First-principles data

## Ag2GeTeS2 (space group Cc, No. 9)
r2SCAN+rVV10 results
cell volume V: 587.8 Å³
number of atoms in the cell: 24
volume per atom: 24.49 Å³

## CuPt-ordered In2AsSb (space group R3m, No. 160)
DFT-PBE results
volume of the conventional unit cell (hexagonal axes): 396.5 Å³
number of formula units Z: 3

## Bi2Se3 (space group P-3m1)
rev-vdW-DF2 results
unit cell volume: 152.8 Å³
number of formula units Z: 1
volume per atom: 30.56 Å³

## ordered PdGe0.5Si0.5 (space group Pmn2_1, No. 31)
DFT-PBE results
unit-cell volume: 126.7 Å³
number of atoms in the cell: 8

## Sr3Cu2Sc2O5S2 (space group I4/mmm, No. 139)
r2SCANh results
unit cell volume: 428.1 Å³
number of atoms in the cell: 28
volume per atom: 15.29 Å³

## Cd2PCl (space group P3m1, No. 156)
PET-OMat-S (machine-learned potential) results
unit cell volume: 117.9 Å³
number of formula units Z: 1

## Pb3CdZnSe5 (space group Cm, No. 8)
PET-OMat-S (machine-learned potential) results
conventional cell volume: 547.3 Å³
number of formula units Z: 2

## Zr2N (space group P-3m1, No. 164)
HSE12s results
volume of the conventional unit cell (3 atoms): 48.74 Å³

## RhCoAl2 (space group Fm-3m, No. 225)
DFT (LDA) results
cell volume (16 atoms): 192.0 Å³

## KNaCu2Se2 (space group P-3m1)
LC-ωPBE results
volume of the conventional unit cell (6 atoms): 131.2 Å³

## Rb2SnCd2Te4 (space group C2/m)
DFT-PBEsol results
unit cell volume: 632.8 Å³
number of atoms in the cell: 18

## YLuBiSbO8 (space group C2)
SevenNet-0 (machine-learned potential) results
unit cell volume (24 atoms): 312.8 Å³

## MgIrZn2 (space group I4/mmm)
MACE-MPA-0 (machine-learned potential) results
unit-cell volume (Z = 2): 119.0 Å³

## Co2Ga2Sn (space group P-3m1, No. 164)
DFT (LDA) results
unit cell volume: 71.23 Å³
number of formula units Z: 1

## wurtz-stannite Li2CdGeO4
hybrid DFT (HSE06) results
volume of the conventional unit cell: 187.2 Å³
number of atoms in the cell: 16

## ordered ZnTe0.5Se0.5 (space group I-42d, No. 122)
Stillinger-Weber (force field) results
volume of the conventional unit cell (16 atoms): 409.9 Å³
volume per atom: 25.62 Å³

## B2H5Cl (space group P2_1/m, No. 11)
r2SCAN+D4 results
cell volume: 185.4 Å³
number of atoms in the cell: 16

## rutile CrO2 (space group P42/mnm)
rev-vdW-DF2 results
volume of the unit cell: 56.82 Å³
number of formula units Z: 2
volume per atom: 9.470 Å³

## Nb3CoNi2Si3 (space group P3m1, No. 156)
SevenNet-0 (machine-learned potential) results
cell volume: 136.9 Å³
number of atoms in the cell: 9
volume per atom: 15.21 Å³

## NaCl-type barium monoselenide
DFT-PBE results
volume of the unit cell: 297.5 Å³
number of formula units Z: 4
volume per atom: 37.18 Å³

## Ag3Cu (space group P4/mmm, No. 123)
DFT-PBEsol results
unit cell volume: 61.36 Å³
number of atoms in the cell: 4

## GaAlPAs (space group R3m, No. 160)
PBEsol+D3 results
cell volume V (hexagonal axes): 257.1 Å³
number of formula units Z: 3

## ScP (space group F-43m)
DFT-PBE results
unit cell volume: 208.0 Å³
number of atoms in the cell: 8

## AuP (space group Imma, No. 74)
DFT-PBEsol results
unit cell volume: 161.3 Å³
number of formula units Z: 4

## ScWC2 (space group P6_3/mmc, No. 194)
DFT (r2SCAN) results
cell volume V (16 atoms): 177.3 Å³

## V3MoC4 (space group P4/mmm, No. 123)
DFT-PBEsol results
unit cell volume (8 atoms): 73.08 Å³

## Mg2RuH6 (space group Fm-3m, No. 225)
WC results
unit cell volume (Z = 4): 285.1 Å³

## carborundum (space group P3m1, No. 156)
revTPSS results
unit cell volume (Z = 5): 103.3 Å³

## Rh4CuAl5 (space group P4/mmm, No. 123)
DFT (r2SCAN) results
unit cell volume: 131.6 Å³
number of formula units Z: 1

## HfSnS2Te2 (space group Imma, No. 74)
rev-vdW-DF2 results
unit-cell volume: 674.8 Å³
number of formula units Z: 4

## BaIn4GeSi2 (space group P4/mmm, No. 123)
optB88-vdW results
volume of the unit cell: 220.4 Å³
number of atoms in the cell: 8

## SnSi2CGe2 (space group I-4m2, No. 119)
DFT-PBEsol results
conventional cell volume (12 atoms): 227.1 Å³
volume per atom: 18.93 Å³